Simulation summary

r2SCAN meta-GGA run on AgZn11Ga17 (space group Cm, #8) finished: volume of the conventional unit cell (Z = 2) = 973.2 Å³
MACE-MPA-0 (machine-learned potential) run on HfV2Rh9 (space group P-3m1, #164) finished: unit cell volume = 172.9 Å³, number of atoms in the cell = 12
GGA-PBE run on Dy2PdPt3In2 (space group P-4m2, #115) finished: unit cell volume (Z = 1) = 157.4 Å³, volume per atom = 19.68 Å³
r2SCAN meta-GGA run on CsAuAlF6 (space group C2, #5) finished: volume of the unit cell (18 atoms) = 340.8 Å³
HSE06 hybrid DFT run on Li2Ti3Pt2AuAl3 (space group Imm2, #44) finished: cell volume V (22 atoms) = 337.5 Å³
PET-MAD-S 1.6 (machine-learned potential) run on AlPt2Zn2Ga2 (space group R-3m, #166) finished: conventional cell volume (hexagonal axes, 21 atoms) = 325.4 Å³
DFT-LDA run on Lu2Cd3Sn3 (space group R-3m) finished: cell volume (hexagonal axes) = 523.4 Å³, number of atoms in the cell = 24, volume per atom = 21.81 Å³
r2SCAN meta-GGA run on CaHf3N (space group R-3m, #166) finished: volume of the conventional unit cell (hexagonal axes, 15 atoms) = 288.5 Å³
GGA-PBEsol run on K2MgSnTe4 (space group I-42m) finished: cell volume V (Z = 2) = 525.2 Å³, volume per atom = 32.82 Å³
r2SCAN+rVV10 run on Ag2HgGeSe4 (space group I-4, #82) finished: unit cell volume = 418.6 Å³, number of atoms in the cell = 16
r2SCAN meta-GGA run on LuCu4Al8 (space group I4/mmm, #139) finished: unit cell volume = 383.8 Å³, number of atoms in the cell = 26, volume per atom = 14.76 Å³
SevenNet-l3i5 (machine-learned potential) run on MgScAlO4 (space group R3m) finished: unit-cell volume (hexagonal axes) = 232.1 Å³, number of atoms in the cell = 21
r2SCAN meta-GGA run on xenotime yttrium phosphate (space group I4_1/amd, #141) finished: unit cell volume = 287.2 Å³, number of formula units Z = 4, volume per atom = 11.97 Å³
DFT-LDA run on wurtzite gallium nitride finished: volume of the unit cell = 45.98 Å³, number of formula units Z = 2
r2SCAN+D3(BJ)-ATM+SOC run on V2Ru (space group P-3m1, #164) finished: cell volume V = 78.61 Å³, number of atoms in the cell = 6
MACE-MPA-0 (machine-learned potential) run on TaW (space group Pm-3m) finished: volume of the conventional unit cell (Z = 1) = 34.17 Å³, volume per atom = 17.09 Å³
DFT-LDA run on Ba6ZrTe3Se5 (space group Fmm2) finished: unit cell volume = 2224 Å³, number of atoms in the cell = 60, volume per atom = 37.07 Å³
AM05 run on Al2AsSb (space group P3m1, #156) finished: volume of the unit cell = 104.5 Å³, number of formula units Z = 1
r2SCAN meta-GGA run on K2Cd3Pb (space group P6_3/mmc, #194) finished: unit cell volume = 363.2 Å³, number of formula units Z = 2, volume per atom = 30.27 Å³
GGA-PBEsol run on Fe4SiGe3 (space group R3, #146) finished: unit cell volume (hexagonal axes) = 283.3 Å³, number of formula units Z = 3
r2SCAN+rVV10 run on C49 zirconium disilicide finished: unit cell volume (Z = 4) = 199.8 Å³
OFR2 run on wurtzite lithium chloride finished: unit-cell volume = 78.70 Å³, number of formula units Z = 2
MACE-MPA-0 (machine-learned potential) run on LiRu2P (space group Cmcm, #63) (remark: doubtful: it relaxed to a cell whose proportions differ from the given one's by over 8%) finished: volume of the conventional unit cell = 206.5 Å³, number of formula units Z = 4
r2SCAN meta-GGA run on Pr11Bi2V6O28(AsO4)5 (space group C2, #5) finished: conventional cell volume = 2144 Å³, number of atoms in the cell = 144, volume per atom = 14.89 Å³